Simulation summary

PET-OMat-S (machine-learned potential) gives UPb2 (Cmmm) a lowest optical-branch frequency at the BZ center (negative for an imaginary mode) of 54.80 cm^-1.
r2SCAN gives orthorhombic IrPaRbO$_{6}$ (#74) a mean atomic volume of 17.3 Å^3/atom.
r2SCAN predicts that Bi2Cu2O2SeS (P4mm) has an ab-plane effective electron mass of 0.25 mₑ and an electron effective mass m$_{e}$* along the c direction of 2.6 mₑ.
r2SCAN+rVV10 predicts that triclinic C$_{26}$H$_{28}$N$_{6}$ (#2) has a single-crystal elastic constant C45 of 1.3 GPa, a single-crystal elastic constant C46 of -0.3 GPa and a single-crystal elastic constant C56 of -0.9 GPa.
r2SCAN+rVV10 predicts that Se$_{39}$S$_{35}$Ge$_{26}$ glass (remark: a learned potential made the glass) has a density ρ of 3.442 g/cm^3, a tensile modulus of 14.1 GPa, an average coordination number of 2.52, an average distance between bonded atoms of 2.297 Å and a formation energy of -0.179 eV atom⁻¹.
r2SCAN predicts that tetragonal SnAl$_{2}$Pd$_{5}$Ca$_{2}$ (#127) has an intraband plasma frequency of 4.14 eV, a v$_{F}$,rms of 5.39 ×10⁵ m/s, an electrical resistivity times electron MFP of 17.2 ×10⁻¹⁶ Ω m², a plasma frequency along the direction where it is lowest of 3.64 eV, a plasma frequency along the direction where it is highest of 4.98 eV and a ρ × λ (best axis) of 12.8 ×10⁻¹⁶ Ω m².
r2SCAN predicts that a dilute Pt solute in Zr6RhTe2 (P-62m) (remark: it replaces Rh; with a chemical potential of -2.0 eV for the replaced atom) has a solution energy referenced to the solute's elemental chemical potential of -2.71 eV.
r2SCAN gives a substitutionally disordered alloy of Si$_{0.933}$Ta$_{0.067}$C (#216) a mixing energy of 83.4 meV atom⁻¹, a ΔH$_{mix}$/[x(1 − x)] of 2.681 eV per shared site, a net spin magnetization of 0.00 μ_B/atom, a density ρ of 3.94 g/cm^3 and a unit-cell volume increase over the Vegard value of 0.4 %.
r2SCAN gives trigonal ZnAg$_{2}$Rb$_{3}$F$_{9}$ (#164) a mean atomic volume of 15.6 Å^3/atom.
r2SCAN predicts that the Pt–Si antisite pair in hexagonal Pt$_{2}$Si$_{3}$ (#194) (charge: 0) has an antisite pair formation energy (nearby sites) of 1.59 eV.
r2SCAN predicts that orthorhombic Ca$_{7}$SiN$_{6}$ (#60) has an effective hole mass along the crystallographic c axis of 2.7 mₑ, a hole effective mass along a of 2.7 mₑ and a hole effective mass along b of 6.7 mₑ.
r2SCAN+SOC predicts that trigonal Mo$_{2}$WTe$_{4}$Se$_{2}$ (#156) (remark: The undoped crystal's own electrons and holes change the coefficient by 10 μV/K or more up to 10¹⁹ per cm³ at 600 K and up to 10²⁰ at 900 K, and the second set's often at heavier doping and lower temperature too. Those values, of which some even have their sign reversed, hang on the gap, and on giving electrons and holes the same relaxation time. r2SCAN usually makes a gap too narrow. HSE06 gives these bands a gap of 0.71 eV) has a S$_{undoped}$(300 K) with DOS scattering of -698 μV K⁻¹, a S$_{undoped}$(600 K) with DOS scattering of -423 μV K⁻¹ and a S$_{undoped}$(900 K) with DOS scattering of -314 μV K⁻¹.
r2SCAN+SOC gives the (111) surface of Rh6Al2B (Fm-3m) (18.0 Å film) a γ$_{surf}$ of 1.99 J m⁻².
r2SCAN gives hexagonal Al$_{2}$CoZr$_{3}$Hf$_{3}$ (#189) a mean Bader charge on hafnium atoms of 0.82 e, a mean Bader charge on zirconium atoms of 0.89 e, a mean Bader charge on cobalt atoms of -2.24 e and a mean Bader charge on aluminum atoms of -1.45 e.
HSE06 predicts that rhodium incorporated on the silicon site in O$_{66.67}$Si$_{33.33}$ glass (mean across sites) (remark: this method missed its lab check; a learned potential made the glass; HSE06 spreads holes too much in silica) has a vertical level position in the gap measured from E$_{V}$, charge change -1 to 0 of 2.40 eV, a vertical CTL (-1 → 0) depth from the CBM of 5.10 eV, a vertical level position in the gap measured from E$_{V}$, charge change -1 to -2 of 7.24 eV, a vertical CTL (-1 → -2) depth from the CBM of 0.25 eV, a vertical level position in the gap measured from E$_{V}$, charge change -2 to -1 of 4.47 eV and a vertical CTL (-2 → -1) depth from the CBM of 3.02 eV.
r2SCAN gives the 193Ir Mössbauer spectrum of ScIr4Ga3 (P4/mmm) a δ(Ir) relative to metallic Ir of -0.75 mm/s.
r2SCAN gives Na4Ga3Si3O12Br (P-43n) a rate of change of the band gap with pressure of 70.1 meV/GPa, a theoretical volume deformation potential of the band gap a$_{V}$ of -4.25 eV, a theoretical rate of change of the minimum vertical gap with the natural logarithm of volume of -4.25 eV and a bulk modulus of 60.6 GPa.
r2SCAN predicts that tetragonal Ag$_{2}$Zr$_{2}$GeSiAs$_{2}$ (#115) has a mean atomic volume of 18.2 Å^3/atom.
r2SCAN+rVV10 gives C8H4MnO4 (P2/c) an average electron effective mass of 7.50 mₑ.
r2SCAN predicts that Cu3Au-type LiAu$_{3}$ (at the lattice parameters of Au$_{3}$Cu) has an avg. NN distance r$_{NN}$ of 2.836 Å and a ⟨d$_{NN}$⟩ (Li site, 12-fold coordination) of 2.836 Å.
r2SCAN+rVV10 gives rhombohedral Ta$_{6}$GdCl$_{18}$ (#148) a Gd 5d electron count per atom (filled states) of 1.6, a Gd 4f electron count per atom (filled states) of 7.1, a centre of gravity of the occupied Gd 4f states with respect to the top of the valence band of -5.78 eV, a Ta 5d electron count per atom (filled states) of 3.5, a centre of gravity of the occupied Ta 5d states with respect to the top of the valence band of -3.42 eV and a Cl 3p electron count per atom (filled states) of 5.3.
r2SCAN+rVV10 predicts that rhombohedral ScYAsTe (#160) has an incompressibility of 78 GPa.
r2SCAN gives HfTiC2 (R-3m) a Fermi-level density of states g(E$_{F}$) in the presence of SOC of 0.13 per eV per atom and an atomization energy per atom with SOC of 7.46 eV atom⁻¹.
WC gives a neutral Ge interstitial in SnGe3C2 (P3m1) (24-atom cell) a density of states within about 0.4 eV of the Fermi energy of 0.160 states/eV per atom.